Computed values

compound & symmetry & case & theory & adsorption energy of CO by RPBE [eV] \\
\hline
ZrNi2Si2 & I4/mmm, tetragonal & (103) slab & RPBE & -1.26 \\